Computed values

Within mBEEF, Al4NP2Sb in P3m1, trigonal is found to have a volume of the unit cell (8 atoms) of 156.5 Å³.
C13H13Cl3N2OPt in P-1, triclinic was studied in r2SCAN+rVV10, where its cell volume equals 725.3 Å³, its number of atoms in the cell equals 66 and its volume per atom equals 10.99 Å³.
Within PET-OMat-S+D3(BJ) (machine-learned potential), NbRuBi in F-43m is found to have a conventional cell volume (12 atoms) of 245.3 Å³ and a volume per atom of 20.45 Å³.
Within rev-vdW-DF2, YHI2 in P63/mmc, hexagonal is found to have a cell volume V of 209.9 Å³, a number of atoms in the cell of 8 and a volume per atom of 26.23 Å³.
Within r2SCAN meta-GGA, MoCrRh5Pt in Amm2, orthorhombic is found to have a unit cell volume of 224.0 Å³ and a number of formula units Z of 2.
Within HSE06 hybrid DFT, CaAgF4 in I4/mcm is found to have a unit cell volume of 336.0 Å³ and a number of atoms in the cell of 24.
KScSn2O6 in Amm2, orthorhombic was studied in PET-OMat-S (machine-learned potential), where its cell volume (Z = 2) equals 276.7 Å³.
La3O8 in P-62m, hexagonal was studied in r2SCAN meta-GGA, where its conventional cell volume equals 199.1 Å³, its number of formula units Z equals 1 and its volume per atom equals 18.10 Å³.
Within DFT (PBEsol), Gd2Si2O7 in P21/c, monoclinic is found to have a volume of the unit cell (22 atoms) of 290.6 Å³ and a volume per atom of 13.21 Å³.
Co2NiIn3 in C2/m, monoclinic was studied in r2SCAN meta-GGA, where its unit-cell volume equals 185.1 Å³, its number of formula units Z equals 2 and its volume per atom equals 15.42 Å³.
Within DFT (PBEsol), La3Sb2S in P-3m1, trigonal is found to have a unit-cell volume (6 atoms) of 182.3 Å³.
Within DFT (PBEsol), Zr2Sn in I4/mmm, tetragonal is found to have a volume of the conventional unit cell (6 atoms) of 130.6 Å³.
LiSr2AgO4 in P4/mmm, tetragonal was studied in r2SCAN meta-GGA, where its unit cell volume (8 atoms) equals 110.7 Å³ and its volume per atom equals 13.84 Å³.
Within DFT (PBEsol), Zn2SSe in P3m1, trigonal is found to have a unit-cell volume of 83.06 Å³ and a number of formula units Z of 1.
Within DFT (PBEsol), W2BeB3 in Pmm2, orthorhombic is found to have a unit-cell volume of 53.46 Å³ and a number of formula units Z of 1.
Fe3C in Pnma was studied in DFT (PBEsol), where its conventional cell volume (Z = 4) equals 144.5 Å³ and its volume per atom equals 9.031 Å³.
Within DFT-LDA, 2H-WSe2 is found to have a unit cell volume (Z = 2) of 117.7 Å³ and a volume per atom of 19.62 Å³.
AlB3N4 in P-6m2, hexagonal was studied in rVV10, where its conventional cell volume (Z = 1) equals 85.28 Å³.
Gd11Ni4Ag9 in Cmmm was studied in PBE+U, where its cell volume (48 atoms) equals 1099 Å³ and its volume per atom equals 22.89 Å³.
MgGeS2 in P63mc was studied in SCAN+rVV10, where its conventional cell volume equals 178.8 Å³, its number of formula units Z equals 2 and its volume per atom equals 22.35 Å³.
orthorhombic SiP was studied in r2SCAN+D3(BJ), where its unit-cell volume (Z = 24) equals 981.9 Å³.
rock salt InN was studied in DFT-LDA, where its unit cell volume (8 atoms) equals 99.19 Å³.
LuBiS3 in R3c was studied in r2SCAN meta-GGA, where its unit cell volume (hexagonal axes) equals 766.5 Å³ and its number of atoms in the cell equals 30.
Within r2SCAN+rVV10, Ba2ScSnTe5 in Cmc21, orthorhombic is found to have a unit cell volume of 1269 Å³ and a number of atoms in the cell of 36.
CoNi3Si8 in Pmmm, orthorhombic was studied in SevenNet-0 (machine-learned potential), where its cell volume V (12 atoms) equals 159.0 Å³ and its volume per atom equals 13.25 Å³.
Cs3Y3PuS8 in R-3m, rhombohedral was studied in r2SCAN+rVV10, where its volume of the unit cell (hexagonal axes) equals 1368 Å³ and its number of formula units Z equals 3.
Lu2FeAs2 in Cmc21, orthorhombic was studied in DFT (PBE), where its cell volume V equals 391.6 Å³, its number of atoms in the cell equals 20 and its volume per atom equals 19.58 Å³.
Within DFT (PBEsol), Rh4AlZn3 in Im-3m, cubic is found to have a volume of the unit cell of 210.2 Å³ and a number of formula units Z of 2.
Within vdW-DF-cx, CeTe3 in Cmcm is found to have a cell volume V of 480.6 Å³ and a number of formula units Z of 4.
TiNi in P4/nmm, tetragonal was studied in MACE-MPA-0 (machine-learned potential), where its conventional cell volume (4 atoms) equals 54.52 Å³ and its volume per atom equals 13.63 Å³.
Within revTPSS, Mg4RhCu in P6222, hexagonal is found to have a volume of the conventional unit cell of 322.6 Å³ and a number of atoms in the cell of 18.
TiPd4Ge3 in I4/mmm, tetragonal was studied in DFT (PBEsol), where its unit cell volume equals 241.2 Å³ and its number of atoms in the cell equals 16.